First-principles data

According to BEEF-vdW, Hf substituting for Ta (next to 4 As and 2 P) in Ta3Nb3AsP5 (P1) (1 in 12) has a substitutional energy of -0.4 eV.
According to LDA, a Ni atom occupying a S lattice site (Ni(S)) in GaS (R-3m, #166) (1 out of 14) (remark: doubtful: it includes the strain energy of another functional's geometry) has a substitutional energy of 3.2 eV.